According to r²SCAN with HSE06's shift, amorphous La₀.₅₅Si₀.₂₃Al₀.₂₂O₀.₈₂₄N₀.₅₂₇ (remark: a learned potential made the glass) has a calculated band gap energy by the Tauc method of 3.668 eV and a n at 633 nm of 2.117. At the r²SCAN with HSE06's shift level, amorphous 38.9Al₂O₃·37.5SrO·23.6SiO₂ (remark: a learned potential made the glass) shows a calculated band gap energy by the Tauc method of 5.759 eV and a n at 633 nm of 1.643. According to r²SCAN with HSE06's shift, amorphous Ge₁₈Sb₃₄Te₂₃Se₂₅ (remark: a learned potential made the glass; this method failed a lab check: Tauc gap, between like materials) has a calculated band gap energy by the Tauc method of 0.604 eV. At the r²SCAN with HSE06's shift level, amorphous Si₀.₉₁Ca₀.₀₉O₀.₆₇₄N₀.₈₂₄ (remark: a learned potential made the glass) shows a calculated band gap energy by the Tauc method of 5.178 eV and a n at 633 nm of 1.823. According to r²SCAN with HSE06's shift, amorphous As₂₈Sb₃₂S₄₀ (remark: a learned potential made the glass; this method failed a lab check: Tauc gap, between like materials) has a calculated band gap energy by the Tauc method of 1.101 eV. At the r²SCAN with HSE06's shift level, amorphous Zr₀.₉La₀.₁O₀.₇₈N₀.₇₈ (remark: a learned potential made the glass) shows a calculated band gap energy by the Tauc method of 2.98 eV and a n at 633 nm of 2.588. At the r²SCAN with HSE06's shift level, amorphous 76.4SiO₂·12.4Al₂O₃·11.2TiO₂ (remark: a learned potential made the glass) shows a calculated band gap energy by the Tauc method of 4.913 eV and a n at 633 nm of 1.549. According to r²SCAN with HSE06's shift, amorphous 71TiO₂·18.3Al₂O₃·10.7HfO₂ (remark: a learned potential made the glass) has a calculated band gap energy by the Tauc method of 4.145 eV and a n at 633 nm of 2.165. At the r²SCAN with HSE06's shift level, amorphous Sb₄₃S₅₇ (remark: a learned potential made the glass; this method failed a lab check: Tauc gap, between like materials) shows a calculated band gap energy by the Tauc method of 1.532 eV. At the r²SCAN with HSE06's shift level, amorphous Ge₂₂Sb₂₂Te₅₆ (remark: a learned potential made the glass; this method failed a lab check: Tauc gap, between like materials) shows a calculated band gap energy by the Tauc method of 0.618 eV. At the r²SCAN with HSE06's shift level, amorphous Mg₀.₅Si₀.₅O₁.₁₈₆N₀.₂₀₉ (remark: a learned potential made the glass) shows a calculated band gap energy by the Tauc method of 5.37 eV and a n at 633 nm of 1.661. At the r²SCAN with HSE06's shift level, amorphous Hf₀.₇₉Al₀.₁₃Zr₀.₀₈O₁.₂N₀.₄₉ (remark: a learned potential made the glass) shows a calculated band gap energy by the Tauc method of 3.668 eV and a n at 633 nm of 2.300. According to r²SCAN with HSE06's shift, amorphous Ge₂₆Te₄₀Se₃₄ (remark: a learned potential made the glass; this method failed a lab check: Tauc gap, between like materials) has a calculated band gap energy by the Tauc method of 1.034 eV. According to r²SCAN with HSE06's shift, amorphous Zr61Si29Y10 oxide (remark: a learned potential made the glass) has a calculated band gap energy by the Tauc method of 5.403 eV and a n at 633 nm of 1.949. According to r²SCAN with HSE06's shift, amorphous Ge₂₁As₁₈Se₆₁ (remark: a learned potential made the glass; this method failed a lab check: Tauc gap, between like materials) has a calculated band gap energy by the Tauc method of 1.700 eV. According to r²SCAN with HSE06's shift, amorphous 83.7ZrO₂·16.3Ta₂O₅ (remark: a learned potential made the glass) has a calculated band gap energy by the Tauc method of 4.791 eV and a n at 633 nm of 2.177. At the r²SCAN with HSE06's shift level, amorphous 25In₂O₃·38.7SnO₂·36.2SiO₂ (remark: a learned potential made the glass) shows a calculated band gap energy by the Tauc method of 2.995 eV and a n at 633 nm of 1.903. At the r²SCAN with HSE06's shift level, amorphous 71ZrO₂·29Al₂O₃ (remark: a learned potential made the glass) shows a calculated band gap energy by the Tauc method of 5.290 eV and a n at 633 nm of 1.990. According to r²SCAN with HSE06's shift, amorphous Ge43Si8S25Se24 (remark: a learned potential made the glass; this method failed a lab check: Tauc gap, between like materials) has a calculated band gap energy by the Tauc method of 0.926 eV. According to r²SCAN with HSE06's shift, amorphous Si₀.₉₅B₀.₀₅O₁.₅₁₁N₀.₃₀₉ (remark: a learned potential made the glass) has a calculated band gap energy by the Tauc method of 5.702 eV and a n at 633 nm of 1.547. At the r²SCAN with HSE06's shift level, amorphous Ge18S82 (remark: a learned potential made the glass; this method failed a lab check: Tauc gap, between like materials) shows a calculated band gap energy by the Tauc method of 2.395 eV. According to r²SCAN with HSE06's shift, amorphous Ge₄₁As₂₈Te₃₁ (remark: a learned potential made the glass; this method failed a lab check: Tauc gap, between like materials) has a calculated band gap energy by the Tauc method of 0.427 eV. At the r²SCAN with HSE06's shift level, amorphous SiO₀.₃₄₈N₁.₁₀₁ (remark: a learned potential made the glass) shows a calculated band gap energy by the Tauc method of 4.76 eV and a n at 633 nm of 1.924. According to r²SCAN with HSE06's shift, amorphous 46.2SiO₂·17.9Al₂O₃·25.6SrO·10.3B₂O₃ (remark: a learned potential made the glass) has a calculated band gap energy by the Tauc method of 6.445 eV and a n at 633 nm of 1.569. At the r²SCAN with HSE06's shift level, amorphous 77.5HfO₂·15.6Al₂O₃·6.9ZrO₂ (remark: a learned potential made the glass) shows a calculated band gap energy by the Tauc method of 5.48 eV and a n at 633 nm of 2.039. At the r²SCAN with HSE06's shift level, amorphous Ge₂₃Sb₂₃Te₅₄ (remark: a learned potential made the glass; this method failed a lab check: Tauc gap, between like materials) shows a calculated band gap energy by the Tauc method of 0.550 eV. According to r²SCAN with HSE06's shift, amorphous 62.6Al₂O₃·37.4MgO (remark: a learned potential made the glass) has a calculated band gap energy by the Tauc method of 5.13 eV and a n at 633 nm of 1.665. According to r²SCAN with HSE06's shift, amorphous Sb19Te81 (remark: a learned potential made the glass; this method failed a lab check: Tauc gap, between like materials) has a calculated band gap energy by the Tauc method of 0.599 eV. According to r²SCAN with HSE06's shift, amorphous Ge10S74Te11Se5 (remark: a learned potential made the glass; this method failed a lab check: Tauc gap, between like materials) has a calculated band gap energy by the Tauc method of 1.707 eV. According to r²SCAN with HSE06's shift, amorphous 79SiO₂·18.5GeO₂·2.6Al₂O₃ (remark: a learned potential made the glass) has a calculated band gap energy by the Tauc method of 5.807 eV and a n at 633 nm of 1.505. At the r²SCAN with HSE06's shift level, amorphous 66.7SiO₂·21.3Y₂O₃·12Al₂O₃ (remark: a learned potential made the glass) shows a calculated band gap energy by the Tauc method of 6.40 eV and a n at 633 nm of 1.692.